First-principles data

Q: What does HSE06 with spin–orbit coupling give for electron carriers in YBi2O4Br (No. 123)?
A: The thermopower at 900 K for a doping level of 1e+18 cm⁻³ is -487 μV K⁻¹, the thermopower at 900 K for a doping level of 1e+19 cm⁻³ is -292 μV K⁻¹ and the thermopower at 900 K for a doping level of 1e+20 cm⁻³ is -122 μV K⁻¹.

Task: estimate the DFT-r2SCAN result for GaRh2O6 (No. 136).
Answer: ⟨V_Bader⟩(Ga) 6.8 Å^3, ⟨V_Bader⟩(Rh) 10.4 Å^3 and ⟨V_Bader⟩(O) 10.7 Å^3

Task: estimate the r2SCAN+rVV10 result for Pa-3 PdSb2(110) on I-43d Th3Sb4(110) (remark: this method failed a lab check: work of separation).
Answer: work of separation per unit area 1.62 J/m²

Task: estimate the DFT-r2SCAN result for CoPd7 (No. 225).
Answer: m(Co) 2.38 μB

Q: What does r2SCAN+rVV10 give for Ba2MgAg3Sb4 (No. 115)?
A: The density of states at the Fermi level with spin-orbit coupling is 0.10 per eV per atom.

Task: estimate the DFT-HSE06 result for a substitutional sulfur impurity at the fluorine site (S(F)) in alpha-AlF3 (remark: further charges may be stable).
Answer: ε(+/0) − E_v 3.89 eV and E_c − ε(+/0) 6.63 eV

Task: estimate the rev-vdW-DF2 result for Sc3Ru2Cu (P4/mmm) (remark: doubtful: it includes the strain energy of another functional's geometry).
Answer: heat of formation -0.55 eV per atom

Experiment gives SiO2 (quartz, P3121) a band gap of 9.0 eV (approximate).
Q: What does DFT-HSE06 give for SiO2 (No. 2)?
A: The calculated E_gap is 7.63 eV.